Computed values

Q: What does r2SCAN give for Cs2SnBr2Cl2I2 (Fmmm)?
A: The average Cl nearest-neighbor distance is 2.481 angstrom.